formula; symmetry; theory; result
cubic CoRh5S8; F-43m, No. 216; r2SCAN; "mean Bader charge (Co) 0.84 e; mean Bader charge (Rh) 0.58 e; mean Bader charge (S) -0.47 e"
tetragonal Mg4RhCu; P4/mmm, No. 123; r2SCAN; "mean Bader charge (Mg) 1.42 e; mean Bader charge (Rh) -3.10 e; mean Bader charge (Cu) -2.60 e"
monoclinic NaSnBrF2; P2_1/m, No. 11; r2SCAN; "mean Bader charge (Na) 0.90 e; mean Bader charge (Sn) 1.49 e; mean Bader charge (Br) -0.75 e; mean Bader charge (F) -0.82 e"
monoclinic Zn2O(SO4); C2/m, No. 12; r2SCAN; "mean Bader charge (Zn) 1.41 e; mean Bader charge (S) 4.09 e; mean Bader charge (O) -1.38 e"
monoclinic InGa2AlS6; C2/c, No. 15; r2SCAN; "mean Bader charge (In) 1.50 e; mean Bader charge (Ga) 1.36 e; mean Bader charge (Al) 2.35 e; mean Bader charge (S) -1.09 e"
cubic Cs2TlRhF6; Fm-3m, No. 225; r2SCAN; "mean Bader charge (Cs) 0.92 e; mean Bader charge (Tl) 0.92 e; mean Bader charge (Rh) 1.63 e; mean Bader charge (F) -0.73 e"
orthorhombic K2LiVSe4; Fddd, No. 70; r2SCAN+rVV10; "mean Bader charge (K) 0.83 e; mean Bader charge (Li) 0.87 e; mean Bader charge (V) 1.42 e; mean Bader charge (Se) -0.99 e"
tetragonal Ra2PoO4; I4/mmm, No. 139; r2SCAN; "mean Bader charge (Ra) 1.59 e; mean Bader charge (Po) 2.31 e; mean Bader charge (O) -1.37 e"
tetragonal IrPdP; P4/nmm, No. 129; r2SCAN; "mean Bader charge (Ir) -0.26 e; mean Bader charge (Pd) 0.06 e; mean Bader charge (P) 0.20 e"
monoclinic HfTi2Ni2Pd2As4; Pm, No. 6; r2SCAN; "mean Bader charge (Hf) 1.66 e; mean Bader charge (Ti) 1.46 e; mean Bader charge (Ni) -0.13 e; mean Bader charge (Pd) -0.47 e; mean Bader charge (As) -0.85 e"
orthorhombic strontium bromide; Pnma, No. 62; r2SCAN+rVV10; "mean Bader charge (Sr) 1.60 e; mean Bader charge (Br) -0.80 e"
Ca2Zn4Ge3Si; P-4m2; r2SCAN; "mean Bader charge (Ca) 1.42 e; mean Bader charge (Zn) 0.06 e; mean Bader charge (Ge) -0.85 e; mean Bader charge (Si) -0.51 e"
monoclinic C6H6AsBrO3; P2_1/c, No. 14; r2SCAN+rVV10; "mean Bader charge (C) -0.08 e; mean Bader charge (H) 0.29 e; mean Bader charge (As) 2.50 e; mean Bader charge (O) -1.22 e; mean Bader charge (Br) -0.07 e"
orthorhombic Sr6Au5; Immm, No. 71; r2SCAN; "mean Bader charge (Sr) 1.31 e; mean Bader charge (Au) -1.57 e"
trigonal LiBaScCl6; P-31c, No. 163; r2SCAN+rVV10; "mean Bader charge (Li) 0.91 e; mean Bader charge (Ba) 1.66 e; mean Bader charge (Sc) 2.03 e; mean Bader charge (Cl) -0.77 e"
tetragonal Sr2Ir4ZnSb3; P-4m2, No. 115; r2SCAN; "mean Bader charge (Sr) 1.42 e; mean Bader charge (Ir) -1.07 e; mean Bader charge (Zn) 0.40 e; mean Bader charge (Sb) 0.35 e"
BiNiO3; R3; r2SCAN+U; "mean Bader charge (Bi) 2.24 e; mean Bader charge (Ni) 1.32 e; mean Bader charge (O) -1.19 e"
Cu7Ag; Cmmm; r2SCAN; "mean Bader charge (Cu) 0.03 e; mean Bader charge (Ag) -0.18 e"
cubic AgPd2S4; Fd-3m, No. 227; r2SCAN; "mean Bader charge (Ag) 0.45 e; mean Bader charge (Pd) 0.58 e; mean Bader charge (S) -0.40 e"
B20 rhenium monosilicide; -; r2SCAN; "mean Bader charge (Re) -0.46 e; mean Bader charge (Si) 0.46 e"
monoclinic Rb3Ni2Cl8; C2, No. 5; r2SCAN+U+rVV10; "mean Bader charge (Rb) 0.88 e; mean Bader charge (Ni) 1.19 e; mean Bader charge (Cl) -0.63 e"
hexagonal SrCaCu4Ge2; P-6m2, No. 187; r2SCAN; "mean Bader charge (Sr) 1.37 e; mean Bader charge (Ca) 1.41 e; mean Bader charge (Cu) -0.37 e; mean Bader charge (Ge) -0.65 e"
RbGeSbSe3; P21/m; r2SCAN+rVV10; "mean Bader charge (Rb) 0.81 e; mean Bader charge (Ge) 0.56 e; mean Bader charge (Sb) 1.08 e; mean Bader charge (Se) -0.82 e"
CsLiPuTe3; Cmcm; r2SCAN+rVV10; "mean Bader charge (Cs) 0.78 e; mean Bader charge (Li) 0.87 e; mean Bader charge (Pu) 1.63 e; mean Bader charge (Te) -1.09 e"
Yb5Rh4Ge10; P4/mbm; r2SCAN; "mean Bader charge (Yb) 1.47 e; mean Bader charge (Rh) -0.95 e; mean Bader charge (Ge) -0.35 e"
orthorhombic Sr2Pt5Ga4; Fmmm, No. 69; r2SCAN; "mean Bader charge (Sr) 1.45 e; mean Bader charge (Pt) -0.98 e; mean Bader charge (Ga) 0.50 e"
monoclinic Ca2MnSbO6; P2_1/m, No. 11; r2SCAN+U; "mean Bader charge (Ca) 1.61 e; mean Bader charge (Mn) 1.84 e; mean Bader charge (Sb) 3.06 e; mean Bader charge (O) -1.35 e"
Pb2Te3; C2/c; r2SCAN+rVV10; "mean Bader charge (Pb) 0.75 e; mean Bader charge (Te) -0.50 e"
Cr2Ti3Sb(PO4)6; P1; r2SCAN+U; "mean Bader charge (Cr) 1.58 e; mean Bader charge (Ti) 2.38 e; mean Bader charge (Sb) 2.19 e; mean Bader charge (P) 3.90 e; mean Bader charge (O) -1.49 e"
monoclinic CuTeSCl; P2_1/c, No. 14; r2SCAN+rVV10; "mean Bader charge (Cu) 0.53 e; mean Bader charge (Te) 0.67 e; mean Bader charge (S) -0.56 e; mean Bader charge (Cl) -0.64 e"
ScMgAgAl; F-43m; r2SCAN; "mean Bader charge (Sc) 1.40 e; mean Bader charge (Mg) 1.55 e; mean Bader charge (Ag) -1.58 e; mean Bader charge (Al) -1.37 e"
monoclinic ZnZr6N3; P2_1/m, No. 11; r2SCAN; "mean Bader charge (Zn) -1.50 e; mean Bader charge (Zr) 1.22 e; mean Bader charge (N) -1.94 e"